Simulation summary

Al2Se3 (space group No. 14) by r²SCAN+rVV10 => mean electron effective mass 0.58 m_e
LiAgGa2Te4 (space group I-4) by r²SCAN+rVV10 => mean electron effective mass 0.19 m_e
BeIn2GeN4 (space group I-42m) by AM05 => mean electron effective mass 0.13 m_e
KLiTe (space group No. 129) by r²SCAN+rVV10 => mean electron effective mass 0.28 m_e
PH4Br (space group No. 129) by r²SCAN+D3(BJ) => mean electron effective mass 0.46 m_e
MgCd3STe3 (space group No. 38) by DFT (r2SCAN) => mean electron effective mass 0.13 m_e
CsNa2VSe4 (space group No. 121) by r²SCAN+rVV10 => mean electron effective mass 1.20 m_e
CsCoO2 (space group No. 129) by DFT (r2SCAN) (remark: not the ground state; doubtful) => mean electron effective mass 4.22 m_e
Ca(NH2SO3)2·4H2O (space group No. 15) by r²SCAN+rVV10 => mean electron effective mass 0.55 m_e
Sr2YRuO6 (space group Fm-3m) by DFT (r2SCAN) => mean electron effective mass 0.80 m_e
SrLaVO4 (space group No. 9) by r²SCAN+U => mean electron effective mass 2.40 m_e
Li3CuFe2O6 (space group No. 12) by r²SCAN+U => mean electron effective mass 4.30 m_e
SnS2 (space group I-42d) by r²SCAN+rVV10 => mean electron effective mass 0.34 m_e
Sc2(SeO3)3·3H2O (space group No. 161) by DFT (r2SCAN) => mean electron effective mass 7.20 m_e
MoTe2 (space group No. 187), 2D form, 1 layer by hybrid DFT (HSE06) => mean electron effective mass 0.46 m_e
CsAuS3 (space group No. 15) by r²SCAN+rVV10 => mean electron effective mass 0.91 m_e